Calculated properties

crystal; symmetry; functional; partial DOS of Mo 4d states at EF per eV and Mo atom; partial DOS of Ge 4s states at EF per eV and Ge atom; partial DOS of Ge 4p states at EF per eV and Ge atom; partial DOS of B 2p states at EF per eV and B atom
Mo₅GeB₂; I4/mcm; r2SCAN; 0.87; 0.018; 0.088; 0.097